formula & symmetry & system & functional & remark & top zone-centre optical mode [cm-1] & experiment \\
\hline
trigonal Cd$_{6}$S$_{5}$Te & P3m1 & - & Stillinger-Weber (force field) & without LO-TO splitting & 374 & - \\
Sc3Rh2In3 & P-62m & - & PET-OMAD-S (machine-learned potential) & without LO-TO splitting & 235 & - \\
hexagonal KIF$_{2}$ & P6$_{3}$/mmc & -3% biaxial strain in the (10-10) plane & HSEsol & without LO-TO splitting & 498 & - \\
orthorhombic ZnPd$_{4}$La & Cmmm & - & PBEsol & without LO-TO splitting & 261 & - \\
orthorhombic In$_{2}$B$_{3}$P$_{2}$Sb$_{3}$ & Imm2 & on the lattice of In2B3As2Sb3 & PBEsol & without LO-TO splitting & 542 & - \\
Zn2TiWO6 & R3 & - & r²SCAN+U & has imaginary modes; without LO-TO splitting & 733 & - \\
farringtonite-type Co$_{3}$P$_{2}$O$_{8}$ & - & - & r²SCAN+U & without LO-TO splitting & 1113 & - \\
barite-type KClO$_{4}$ & - & - & r²SCAN & without LO-TO splitting & 1194 & - \\
cubic Ga$_{3}$AlPt$_{4}$Ge$_{4}$ & P$\bar{4}$3m & +1% uniaxial strain along [001] & r²SCAN & without LO-TO splitting & 275 & - \\
Ca2BiBr & R-3m & -1% uniaxial strain along [0001] & PBEsol & without LO-TO splitting & 195 & - \\
tetragonal Co$_{2}$ZrP$_{2}$ & I4/mmm & - & HSE12 & without LO-TO splitting & 491 & - \\
Ti2Cr2C3 & C2/m & - & HSE06 & without LO-TO splitting & 777 & - \\
tetragonal Ga$_{2}$SiTe & I$\bar{4}$2d & +2% uniaxial strain along [001], other dimensions held & r²SCAN & without LO-TO splitting & 400 & - \\
orthorhombic Pd$_{3}$Na$_{2}$O$_{4}$ & Immm & -1% uniaxial strain along [001] & HSE06 & without LO-TO splitting & 614 & - \\
hexagonal Al$_{3}$Cu$_{2}$Sr & P6/mmm & - & r²SCAN & without LO-TO splitting & 371 & - \\
trigonal VSnMgF$_{6}$ & P$\bar{3}$1c & - & r²SCAN+U & without LO-TO splitting & 515 & - \\
orthorhombic Ti$_{3}$Se & Cmcm & - & PBEsol & without LO-TO splitting & 305 & - \\
cubic Cu$_{3}$PS$_{4}$ & P$\bar{4}$3m & - & r²SCAN & without LO-TO splitting & 437 & Cu3PS4 (Pmn21): highest zone-centre phonon = 539 cm⁻¹ (298 K, A' mode, IR and Raman) \\
Sr2IrH5 & I4mm & +3.6% uniaxial strain along [001] & PBEsol+D3(BJ) & without LO-TO splitting & 1959 & - \\
Ta3Se & Pm-3n & - & LDA & without LO-TO splitting & 253 & - \\
tetragonal NiRuNb$_{2}$ & P4/mmm & on the lattice of W2RuNi & BEEF-vdW & without LO-TO splitting & 291 & - \\
orthorhombic ordered Hf$_{0.5}$Zr$_{0.5}$Pd & Pmmm & - & HISS & without LO-TO splitting & 167 & - \\
tetragonal CuCa$_{2}$O$_{2}$F$_{2}$ & I4/mmm & - & PBEsol & without LO-TO splitting & 687 & - \\
Zn3WN4 & I-42m & - & PBEsol & without LO-TO splitting & 871 & - \\
B4AlSb3As2 & Imm2 & +1.5% uniaxial strain along [001] & r²SCAN & without LO-TO splitting & 605 & - \\
rhombohedral ZnHg$_{2}$MgS$_{4}$ & R3m & - & HSE06 & without LO-TO splitting & 371 & - \\
triclinic VAg$_{2}$BaSeS$_{3}$ & P1 & - & r²SCAN & without LO-TO splitting & 428 & - \\
monoclinic Co$_{2}$Mn$_{2}$Hf$_{3}$ & C2/m & - & SevenNet-0 (machine-learned potential) & without LO-TO splitting & 240 & - \\
cubic Tl$_{3}$OI & Pm$\bar{3}$m & - & SevenNet-0 (machine-learned potential) & without LO-TO splitting & 52 & - \\
Zr4CdGa & I422 & +2% uniaxial strain along [110] & MACE-MPA-0 (machine-learned potential) & without LO-TO splitting & 174 & - \\
trigonal La$_{2}$NOCl & P3m1 & - & r²SCAN & without LO-TO splitting & 509 & - \\
monoclinic AgPdZn$_{3}$ & C2/c & at 2.5 GPa & PET-OMAD-S (machine-learned potential) & without LO-TO splitting & 229 & - \\